| Formula | Symmetry | Case | Functional | Os IS (vs. 189Ir source) [mm/s] |
|---|---|---|---|---|
| triclinic Ag5Os2Cl12 | P-1, no. 2 | 189Os Mössbauer effect | r2SCAN+rVV10 | -0.41 |
| triclinic La6OsI10 | P-1, no. 2 | 189Os Mössbauer effect | r2SCAN+rVV10 | -3.03 |
| orthorhombic NaYb2OsO6 | Pmn21, no. 31 | 189Os Mössbauer effect | r2SCAN | -0.33 |
| Tb6OsI10 | P-1 | 189Os Mössbauer spectrum | r2SCAN+rVV10 | -2.91 |